According to EAM (force field), Pt<sub>7</sub>Ag<sub>5</sub> (space group C2/m, No. 12) (remark: without LO-TO splitting) has a highest phonon wavenumber at q = 0 (without LO–TO splitting) of 224 cm^-1.
At the r2SCAN meta-GGA level, ScZn2SbO6 (space group R3) (+2.4% uniaxial strain along [0001]) (remark: without LO-TO splitting) shows a highest phonon wavenumber at q = 0 (without LO–TO splitting) of 710 cm^-1.
According to HSE06 hybrid DFT, Sr2CuO3 (space group Immm) (-1% uniaxial strain along [001]) (remark: without LO-TO splitting) has a highest phonon wavenumber at q = 0 (without LO–TO splitting) of 506 cm^-1.
At the MACE-MPA-0 (machine-learned potential) level, NiPdTi<sub>2</sub> (space group Pm, No. 6) (remark: doubtful; without LO-TO splitting) shows a highest phonon wavenumber at q = 0 (without LO–TO splitting) of 243 cm^-1.
At the r2SCAN+U level, SrNiSi2O6 (space group C2/c) (remark: without LO-TO splitting) shows a highest phonon wavenumber at q = 0 (without LO–TO splitting) of 1035 cm^-1.
According to EAM (force field), Fe<sub>4</sub>Pt<sub>3</sub>Pd (space group Pmmm, No. 47) (remark: without LO-TO splitting) has a highest phonon wavenumber at q = 0 (without LO–TO splitting) of 242 cm^-1.
At the AM05 level, LiAg<sub>2</sub>TaSe<sub>4</sub> (space group P-42m, No. 111) (remark: without LO-TO splitting) shows a highest phonon wavenumber at q = 0 (without LO–TO splitting) of 401 cm^-1.
At the DFT (PBEsol) level, Li<sub>3</sub>N (space group P6/mmm, No. 191) ((0001) plane strained biaxially by +1%) (remark: without LO-TO splitting) shows a highest phonon wavenumber at q = 0 (without LO–TO splitting) of 684 cm^-1.
At the DFT (PBEsol) level, KAuSe<sub>2</sub>O<sub>8</sub> (space group P-1, No. 2) (remark: without LO-TO splitting) shows a highest phonon wavenumber at q = 0 (without LO–TO splitting) of 950 cm^-1.
At the WC level, SrSn<sub>2</sub>Ge<sub>2</sub> (space group P-3m1, No. 164) (remark: without LO-TO splitting) shows a highest phonon wavenumber at q = 0 (without LO–TO splitting) of 168 cm^-1.
At the r2SCAN+rVV10 level, YTe3 (space group Cmcm) (remark: without LO-TO splitting) shows a highest phonon wavenumber at q = 0 (without LO–TO splitting) of 161 cm^-1.
At the HSE06 hybrid DFT level, MgLa<sub>3</sub>N (space group Pmmm, No. 47) (remark: without LO-TO splitting) shows a highest phonon wavenumber at q = 0 (without LO–TO splitting) of 302 cm^-1.
According to r2SCAN+U, V3OF5 (space group C2/m) (remark: without LO-TO splitting) has a highest phonon wavenumber at q = 0 (without LO–TO splitting) of 525 cm^-1.
At the r2SCAN meta-GGA level, AgCuAl<sub>2</sub>S<sub>4</sub> (space group I-42m, No. 121) (remark: without LO-TO splitting) shows a highest phonon wavenumber at q = 0 (without LO–TO splitting) of 454 cm^-1.
According to r2SCAN+D3(BJ), Sn<sub>3</sub>S<sub>3</sub>Se<sub>2</sub>Te (space group R3, No. 146) (remark: without LO-TO splitting) has a highest phonon wavenumber at q = 0 (without LO–TO splitting) of 308 cm^-1.
According to r2SCAN+rVV10, InGaTe<sub>3</sub> (space group Cc, No. 9) (remark: without LO-TO splitting) has a highest phonon wavenumber at q = 0 (without LO–TO splitting) of 223 cm^-1.